According to r²SCAN with HSE06 band edges, Tl on Pb's site in Pb5ZrTi4O15 [Cmm2] (site 2a at 0 0 0, in the growth that favours it most) (remark: further charges may be stable) has a formation energy with Fermi level in mid gap of 0.00 eV.
According to r²SCAN+rVV10 with HSE06 band edges, the hydrogen interstitial (H_{i}) in trigonal Mg2Ga2SeS4 [P-3m1, No. 164] (growth conditions giving the lowest defect formation energy) has a formation energy with Fermi level in mid gap of 1.44 eV.